First-principles data

Formula  Symmetry  Theory  Volume of the conventional unit cell [Å³]  Number of atoms in the cell
Sc2CrReCSi2  P1  SevenNet-l3i5 (machine-learned potential)  104.8  7